First-principles data

Task: estimate the DFT (r2SCAN) result for B2 YAu.
Answer: energy above hull 41 meV/atom, cohesive energy 4.69 eV/atom, states at Fermi level 0.51 per eV per atom, unenhanced Sommerfeld coefficient 2.40 mJ/(mol K²), density 10.3 g/cm³ and formation energy with spin-orbit coupling -0.945 eV/atom

Q: What does r²SCAN+D4, harmonic give for ScOBr (No. 166)?
A: The ratio of the lowest phonon gap's upper edge to its lower (1 if there is no gap) by r2SCAN is 1, the zero-point energy by r2SCAN is 51.4 meV per atom and the vibrational entropy at 298 K by r2SCAN is 72.9 J/(mol K).

Task: estimate the DFT (r2SCAN) result for Fe3Ir3Ga2 (No. 47).
Answer: energy above hull 55 meV/atom, cohesive energy 5.41 eV/atom, states at Fermi level 0.40 per eV per atom, unenhanced Sommerfeld coefficient 7.44 mJ/(mol K²), density 13.76 g/cm³ and formation energy with spin-orbit coupling -0.268 eV/atom

Task: estimate the DFT (r2SCAN) result for Zr2NbZn6 (No. 191).
Answer: energy above hull 78 meV/atom, cohesive energy 3.21 eV/atom, states at Fermi level 0.70 per eV per atom, unenhanced Sommerfeld coefficient 14.94 mJ/(mol K²) and density 7.52 g/cm³

Task: estimate the DFT (r2SCAN) result for LaCo2GaC (No. 63).
Answer: energy above hull 136 meV/atom, cohesive energy 5.00 eV/atom, states at Fermi level 0.61 per eV per atom, unenhanced Sommerfeld coefficient 7.25 mJ/(mol K²) and density 7.41 g/cm³

Q: What does DFT (r2SCAN) give for eta-W4Co2C?
A: The energy above hull is 50 meV/atom, the cohesive energy is 6.99 eV/atom, the states at Fermi level is 0.42 per eV per atom, the unenhanced Sommerfeld coefficient is 6.93 mJ/(mol K²), the density is 16.13 g/cm³ and the formation energy with spin-orbit coupling is 0.013 eV/atom.

Task: estimate the PBEsol+DMFT result for a (10-10) thin film of CoPt (≈9 Å thick, Pt → Al substitution at the outermost Pt sites).
Answer: electronic heat capacity coefficient γ 38.82 mJ/(mol K²)

Task: estimate the r²SCAN+rVV10 result for UO2(O2)·4H2O (C2/c).
Answer: vibrational entropy (50 K) 24 J/(mol K), vibrational entropy (100 K) 70 J/(mol K), vibrational entropy (200 K) 162 J/(mol K), vibrational entropy (298 K) 241 J/(mol K), vibrational entropy (600 K) 423 J/(mol K) and vibrational entropy (1000 K) 588 J/(mol K)

Q: What does PBEsol+DMFT give for ZrTaFe3Co (No. 160)?
A: The electronic heat capacity coefficient γ is 37.086 mJ/(mol K²).

Q: What does PBEsol+DMFT give for the (110) surface of TaW2Mo (Fm-3m) (4.5 Å film)?
A: The electronic heat capacity coefficient γ is 8.100 mJ/(mol K²).

Task: estimate the DFT (r2SCAN) result for Co3In2S2 (R-3m).
Answer: density at 300 K 6.92 g/cm³, static bulk modulus 87 GPa, bulk modulus at 0 K 84 GPa, bulk modulus at 300 K 80 GPa, heat capacity at constant pressure at 300 K 162.4 J/(mol K) and specific heat at 300 K 0.345 J/(g K)

Task: estimate the DFT (r2SCAN) result for Cu5Sn4 in which platinum replaces 5 of 15 copper atoms.
Answer: volume change on forming from the elements -7.15 %, heat of formation -0.281 eV/atom and energy above competing phases 0.017 eV/atom

Task: estimate the DFT (r2SCAN) result for Ce6N5 (No. 12).
Answer: energy above hull 38 meV/atom, cohesive energy 5.85 eV/atom, states at Fermi level 0.97 per eV per atom, unenhanced Sommerfeld coefficient 25.1 mJ/(mol K²) and density 7.64 g/cm³

Q: What does DFT (r2SCAN) give for La2AgZn3Ge4 (P-4m2)?
A: The energy above hull is 13 meV/atom, the cohesive energy is 3.58 eV/atom, the states at Fermi level is 0.16 per eV per atom, the unenhanced Sommerfeld coefficient is 3.7 mJ/(mol K²) and the density is 7.20 g/cm³.

Task: estimate the DFT (r2SCAN) result for NaSrRhH6 (No. 216).
Answer: isochoric heat capacity (50 K) 28.8 J/(mol K), isochoric heat capacity (100 K) 58.5 J/(mol K), isochoric heat capacity (200 K) 87.3 J/(mol K), isochoric heat capacity (298 K) 111.6 J/(mol K), isochoric heat capacity (600 K) 163.8 J/(mol K) and isochoric heat capacity (1000 K) 194.4 J/(mol K)

Q: What does DFT (r2SCAN) give for TaV2Pd8 (C2/m)?
A: The energy above hull is 37 meV/atom, the cohesive energy is 4.89 eV/atom, the states at Fermi level is 0.74 per eV per atom, the unenhanced Sommerfeld coefficient is 19.2 mJ/(mol K²), the density is 11.51 g/cm³ and the formation energy with spin-orbit coupling is -0.330 eV/atom.